First-principles data

r²SCAN with HSE06 band edges gives Tm on Ca's site in Ca3SbBO3 (space group P63/mmc) (site 2b at 0 0 0.25) (remark: further charges may be stable) an emission width at 300 K (hole capture at charge 0) of 0.36 eV.
r²SCAN with HSE06 band edges predicts that interstitial oxygen in ordered Mg0.75Zn0.25O (space group Pm-3m, #221) (remark: further charges may be stable) has an emission width at 300 K (hole capture at charge -2) of 0.80 eV.
r²SCAN with HSE06 band edges predicts that nitrogen incorporated on the oxygen sublattice in Mg6CdZnO8 (space group P4/mmm, #123) (site 2f at 0 0.5 0) has an emission width at 300 K (electron capture at charge 0) of 0.55 eV.
r²SCAN with HSE06 band edges gives O vacancy in Sr2ZrO4 (space group Pbam) (site 4g at 0.21 0.05 0) (remark: further charges may be stable) an emission width at 300 K (hole capture at charge +1) of 0.61 eV.